DFT results

crystal & space group & method & splitting of the top two valence bands [eV] \\
\hline
NaScTe2 & R-3m, no. 166 & r2SCAN+rVV10 & 0.00 \\
SrNbAsO6 & P312, no. 149 & r²SCAN & 0.00 \\
Y2CBr2 & P-3m1, no. 164 & r2SCAN+rVV10 & 0.00 \\
Ra3Y4O9 & R32, no. 155 & r²SCAN & 0.03 \\